Crystal, Space group, System, Theory, Result, experimental value
NbPd3Al2, P4/mmm, -, r2SCAN meta-GGA, B0 184 GPa, -
Fe2C, Pnnm, -, HSE06 hybrid DFT, theoretical energy band gap 0.00 eV, -
CO2, P42/mnm, at 1.5 GPa, r2SCAN+D3(BJ), B0 19 GPa, "CO2 (I, Pa-3) at ambient pressure: bulk modulus 6.1 GPa"
Ge2SeS, Pmc21, "Ga_{Ge}, site 2b at 0.5 0.36 0.25, in the growth that favours it most", r2SCAN+rVV10 with HSE06 band edges, "formation energy (charge +1, Fermi level at VBM) 0.74 eV; formation energy (charge 0, Fermi level at VBM) 1.14 eV; formation energy (charge -1, Fermi level at VBM) 1.67 eV", -